Hf$_{2}$Pd$_{2}$GaSb (No. 122) by r2SCAN => rms displacement at 298 K (Sb, c) 0.069 Å, rms displacement at 298 K (Sb, perpendicular to c) 0.067 Å
Sc4BSeS2 (I-4m2) by r2SCAN => field gradient Vzz (B) -0.57 ×10²¹ V/m², field gradient's asymmetry (B) 0.00, quadrupole coupling size (B) 0.561 MHz, highest NQR line (B) 0.281 MHz, field gradient Vzz (Se) 0.15 ×10²¹ V/m², field gradient's asymmetry (Se) 0.00
NiRh$_{3}$Ge$_{4}$ (No. 6) by r2SCAN => calculated band gap 0.0 eV
BaMgBiSb (I4/mmm) by r2SCAN+rVV10 => quadrupole coupling size (Mg) 0.566 MHz, highest NQR line (Mg) 0.170 MHz, field gradient Vzz (Bi) -121 ×10²¹ V/m², quadrupole coupling size (Bi) 1234 MHz, highest NQR line (Bi) 204 MHz